DFT results

With r²SCAN, we obtain for the (110) surface of WPd4Au (Pmmm) (4.5 Å film) an average nearest-neighbor distance of 2.619 Å, a vertical distance between the film's topmost and bottommost nuclei of 2.360 Å and a minimum nearest-neighbour distance of 2.448 Å.

With GGA-PBEsol, we obtain for LuCuO2 (P63/mmc, hexagonal) (in the unit cell of YCuO2) an average nearest-neighbor distance of 1.931 Å and a mean bond length between the Lu site and its 6 nearest neighbours of 2.261 Å.

Calculations on LaPt4Si (Cmmm, orthorhombic) (in the unit cell of LaNi4Si) with GGA-PBEsol yield an average nearest-neighbor distance of 2.453 Å and a first-shell ⟨d⟩ at the Pt site of 2.585 Å.

Calculations on Ca2SnF8 (C2/m) (+2.25% shear strain between [010] and [001]) with r²SCAN yield an average nearest-neighbor distance of 2.065 Å, a shortest Sn nearest-neighbour distance of 1.936 Å and a longest Sn bond length in the first coordination shell of 1.993 Å.

Calculations on Ga2AlP3 (I-4m2, tetragonal) (+1.5% (001) biaxial strain, out-of-plane dimension fixed) with r²SCAN yield an average nearest-neighbor distance of 2.385 Å, a shortest P nearest-neighbour distance of 2.385 Å and a longest P bond length in the first coordination shell of 2.389 Å.

Calculations on a (10-10)-oriented SrMgAg2In2 surface (P-3m1, trigonal) (12.3 Å thick layer) with r²SCAN yield an average nearest-neighbor distance of 2.912 Å, a vertical distance between the film's topmost and bottommost nuclei of 11.13 Å and a minimum nearest-neighbour distance of 2.712 Å.

Calculations on a (1 1 0)-oriented LaSc2Ni surface (P4/mmm, tetragonal) (4.6 Å thick layer) with r²SCAN yield an average nearest-neighbor distance of 2.604 Å, a vertical distance between the film's topmost and bottommost nuclei of 2.228 Å and a minimum nearest-neighbour distance of 2.447 Å.

With r²SCAN, we obtain for CaAu4In2 (I4/mmm, tetragonal) (-3% (100) biaxial strain, out-of-plane dimension fixed) an average nearest-neighbor distance of 2.794 Å, a shortest Au nearest-neighbour distance of 2.754 Å and a longest Au bond length in the first coordination shell of 2.985 Å.